Computed values

Task: estimate the HSE06 result for Li₂RbSb in Fm3̄m.
Answer: theoretical minimum direct energy gap 2.12 eV